{"compound": "Ni0.938Ge0.062O", "space_group": "Fm-3m", "system": "statistically disordered mixed crystal", "method": "r²SCAN+U", "alloy mixing energy E_mix [meV/atom]": 21.4, "interaction parameter Ω [eV per shared site]": 0.731, "mass density [g/cm³]": 6.68, "relative excess volume V^E/V_Vegard [%]": 0.3}
{"compound": "In1.25La0.75O3", "space_group": "Ia-3", "system": "statistically disordered mixed crystal", "method": "r2SCAN", "alloy mixing energy E_mix [meV/atom]": 80.3, "interaction parameter Ω [eV per shared site]": 0.856, "mass density [g/cm³]": 6.58, "relative excess volume V^E/V_Vegard [%]": -0.2}
{"compound": "Cu2CdSi0.125Ge0.875S4", "space_group": "Pmn21", "system": "random alloy", "method": "r2SCAN", "alloy mixing energy E_mix [meV/atom]": 0.4, "interaction parameter Ω [eV per shared site]": 0.026, "mass density [g/cm³]": 4.58, "relative excess volume V^E/V_Vegard [%]": 0.0}
{"compound": "RuSi0.233Hf0.767", "space_group": "Pm-3m", "system": "statistically disordered mixed crystal", "method": "r2SCAN", "alloy mixing energy E_mix [meV/atom]": 17.5, "interaction parameter Ω [eV per shared site]": 0.196, "mass density [g/cm³]": 12.82, "relative excess volume V^E/V_Vegard [%]": 0.7}
{"compound": "Cd0.938Pd0.062Se", "space_group": "P6_3mc", "system": "statistically disordered mixed crystal", "method": "r²SCAN+rVV10", "alloy mixing energy E_mix [meV/atom]": 29.1, "interaction parameter Ω [eV per shared site]": 0.994, "net spin magnetization [μB/atom]": 0.03, "mass density [g/cm³]": 5.70, "relative excess volume V^E/V_Vegard [%]": -0.5}
{"compound": "Cr2Ga0.75Ge0.25C", "space_group": "P6_3/mmc", "system": "statistically disordered mixed crystal", "method": "r2SCAN", "alloy mixing energy E_mix [meV/atom]": -1.9, "interaction parameter Ω [eV per shared site]": -0.040, "net spin magnetization [μB/atom]": 0.00, "mass density [g/cm³]": 6.56, "relative excess volume V^E/V_Vegard [%]": -0.6}
{"compound": "CuGaS1.25Se0.75", "space_group": "I-42d", "system": "statistically disordered mixed crystal", "method": "r2SCAN", "alloy mixing energy E_mix [meV/atom]": 7.5, "interaction parameter Ω [eV per shared site]": 0.064, "mass density [g/cm³]": 4.89, "relative excess volume V^E/V_Vegard [%]": -0.1}
{"compound": "Al3.5Rh0.5C3", "space_group": "R-3m", "system": "statistically disordered mixed crystal", "method": "r2SCAN", "alloy mixing energy E_mix [meV/atom]": 113.3, "interaction parameter Ω [eV per shared site]": 1.813, "mass density [g/cm³]": 3.71, "relative excess volume V^E/V_Vegard [%]": 0.8}
{"compound": "Ta0.5W0.5B", "space_group": "Cmcm", "system": "statistically disordered mixed crystal", "method": "r2SCAN", "alloy mixing energy E_mix [meV/atom]": -8.7, "interaction parameter Ω [eV per shared site]": -0.069, "mass density [g/cm³]": 14.91, "relative excess volume V^E/V_Vegard [%]": -0.2}
{"compound": "SnS0.75Te0.25", "space_group": "Pnma", "system": "statistically disordered mixed crystal", "method": "r²SCAN+rVV10", "alloy mixing energy E_mix [meV/atom]": 24.0, "interaction parameter Ω [eV per shared site]": 0.256, "mass density [g/cm³]": 5.41, "relative excess volume V^E/V_Vegard [%]": 1.6}
{"compound": "Mo0.5Ta0.5Se2", "space_group": "P6_3/mmc", "system": "statistically disordered mixed crystal", "method": "r²SCAN+rVV10", "alloy mixing energy E_mix [meV/atom]": 4.2, "interaction parameter Ω [eV per shared site]": 0.051, "net spin magnetization [μB/atom]": 0.00, "mass density [g/cm³]": 7.64, "relative excess volume V^E/V_Vegard [%]": -0.4}
{"compound": "La3Ir0.875Ta0.125O7", "space_group": "Cmcm", "system": "statistically disordered mixed crystal", "method": "r2SCAN", "alloy mixing energy E_mix [meV/atom]": -2.5, "interaction parameter Ω [eV per shared site]": -0.256, "mass density [g/cm³]": 7.42, "relative excess volume V^E/V_Vegard [%]": 0.5}